- VCu3TeS3 (11-20) surface (space group No. 160), Cu-terminated, with S beneath, from the bulk band edges: HSE CBM depth below vacuum 3.3 eV
- Nb2La5O12 (space group No. 12): r²SCAN pressure derivative of the highest mode frequency 4.4 cm-1/GPa, Gruneisen parameter of the highest phonon mode 0.87, lowest mode Grüneisen constant from 50 cm-1 upwards 0.49, elastic bulk modulus 141 GPa
- Ni5O8 (space group Imm2): r²SCAN+U elastic tensor component C44 59.7 GPa, elastic tensor component C55 76.6 GPa, elastic tensor component C66 24.7 GPa
- W3Te2Se4 (0001) surface (space group No. 187), Se-terminated, with W, Se and Te beneath: r²SCAN+rVV10 surface energy 0.1 J m-2
- C14H8Se2 (space group No. 14): r²SCAN+rVV10 density-of-states mass of conduction electrons 4.6 m_e, effective density of states at the conduction band edge at 300 K 2.5e+20 cm⁻³, gap to the next-higher conduction band 0.00 eV, hole effective mass 4.7 m_e, effective hole mass for density of states calculations 5.4 m_e, effective density of states at the valence band edge at 300 K 3.1e+20 cm⁻³
- L10 FeNi (space group P4/mmm), at 4 GPa: EAM (force field) (remark: without LO-TO splitting) ω_max(Γ) 533 cm-1
- La5As4Se (space group C2/m): r²SCAN+rVV10 formation energy -2.0 eV per atom
- Al5P4Sb (space group R3m): WC density of electronic states g(E) within roughly 0.2 eV on either side of the Fermi level 0.041 states/eV per atom
- Ni3Cu4 (space group I4/mmm): r²SCAN elastic tensor component C11 311 GPa, elastic tensor component C12 90.8 GPa, elastic tensor component C13 161 GPa, elastic tensor component C33 235 GPa, elastic tensor component C44 110 GPa, elastic tensor component C66 42.9 GPa
- YAB (yttrium aluminium borate), V_O, site 18f at 0.03 0.82 0.19: r²SCAN with HSE06 band edges (remark: further charges may be stable) (0/2+) level relative to the valence band maximum 4.05 eV, (0/2+) level's depth below the conduction band minimum 3.32 eV
- strontium gallate (space group No. 4), vanadium-on-Ga substitution, site 2a at 0.22 0.67 0.72: HSE (remark: further charges may be stable) (1+/2+) level relative to the valence band maximum 2.14 eV, (1+/2+) level's depth below the conduction band minimum 2.67 eV, (0/1+) level relative to the valence band maximum 3.47 eV, (0/1+) level's depth below the conduction band minimum 1.34 eV
- AlGaIn2As4 (space group No. 156): PET-OMat-S (machine-learned potential) volume 27 Å³/atom
- FrCuPuSe3 (space group Cmcm): r²SCAN+rVV10 minimum Cu–Se interatomic distance 2.41 Å, minimum Pu–Se interatomic distance 2.81 Å, minimum Fr–Se interatomic distance 3.65 Å
- ReTl2I2Br4 (space group No. 12): r²SCAN+rVV10 electron m* (∥ b) 1.1 m_e, electron mass 16° off the a-axis 1.2 m_e, electron effective mass in a direction tilted 16 degrees from the perpendicular to the ab plane 3.8 m_e
- Zr2ScP (space group No. 63): r²SCAN elastic tensor component C44 48.7 GPa, elastic tensor component C55 92.4 GPa, elastic tensor component C66 53.9 GPa
- TiGeO4 (space group No. 14), Ti_Ge, in the growth that favours it most: r²SCAN with HSE06 band edges (remark: further charges may be stable) ΔHf (EF = E_VBM + Eg/2) -0.04 eV
- V2PuNa3S6 (space group No. 12): r²SCAN effective density of states at the valence band edge at 300 K 2.1e+20 cm⁻³, energy separation to the next valence band of the same spin 0.18 eV, energy offset to the valence-band maximum of the other spin channel 1.33 eV
- δ-Al3Pd2: r²SCAN volume 16 Å³/atom
- chromium antimony triselenide (space group No. 11): r²SCAN+rVV10 average chromium spin moment with its induced spin polarisation included 3 Bohr magnetons
- strontium hafnium oxide (space group No. 63), +1% biaxial strain in the (001) plane: r²SCAN (remark: without LO-TO splitting) ω_max(Γ) 815 cm-1
- Cs2S2O3·H2O (space group No. 12): r²SCAN 1D u_rms(Cs) at 298 K 0.160 Å, 1D u_rms(H) at 298 K 0.229 Å, 1D u_rms(S) at 298 K 0.145 Å, 1D u_rms(O) at 298 K 0.177 Å
- Al3PtLi2O6 (space group No. 194): r²SCAN formation energy -2.7 eV per atom
- Cd3SSe2 (space group No. 156): HSE12 calculated band gap 1.9 eV
- Au3RuF7 (space group Imm2): HSE calculated band gap 0.0 eV
- Cu5LaSi (space group No. 63): r²SCAN net magnetization 0.0 μ_B/atom
- GaY4TeSe2 (space group No. 10): r²SCAN+rVV10 DOS at EF with SOC 0.42 per eV per atom
- Zr2IrGa3 (space group Cm): r²SCAN resistivity × MFP, worst axis 23.0 ×10⁻¹⁶ Ω m²
- Ga3AlO4 (space group No. 5): AK13 mean clamped-ion dielectric constant 4.012, n_avg (long-wavelength limit, mean over directions) 2.003
- cubic MgSe(100)/orthorhombic BaSiO3(001): r²SCAN+rVV10 work of separation W_sep 0.741 J m-2, minimum atom–atom distance between film and substrate 2.01 Å, interfacial dipole energy 2.10 eV
- Ga2InBa3O8 (space group No. 12): r²SCAN E_hull 73 meV atom⁻¹, cohesive energy (E_coh) 4.99 eV per atom, ρ 5.97 g/cc
- Mo3UCs2O12 (space group No. 13): HSE calculated min. direct gap 1.02 eV
- MnAs2O6 (space group P-31m), (0001) surface: r²SCAN surface energy 0.9 J m-2